DFT results

## trigonal Ga₅AlN₃As₃ [P31m]
DFT-PBEsol results
bulk modulus: 98 GPa

## rhombohedral cadmium(II) selenide [R3m]
r2SCAN+rVV10 results
bulk modulus: 54 GPa
measured: CdSe (P63mc): bulk modulus 53 GPa

## monoclinic Pb₂₇CuSn₈Te₃₆ [Pm]
r2SCAN+rVV10 results
bulk modulus: 39 GPa

## monoclinic Mo₄Pd₃Pt₅ [C2]
EAM (force field) results
bulk modulus: 190 GPa

## orthorhombic Y₄IrGa₃ [Pmm2]
DFT-r2SCAN results
bulk modulus: 79 GPa

## monoclinic Ca₃RhSn₃ [C2/m]
PET-OMat-S (machine-learned potential) results
bulk modulus: 47 GPa

## rhombohedral BaRhCu₂ [R3̄m]
DFT-r2SCAN results
bulk modulus: 71 GPa

## orthorhombic HfTa₃Co₂ [Fmm2]
DFT-r2SCAN results
bulk modulus: 210 GPa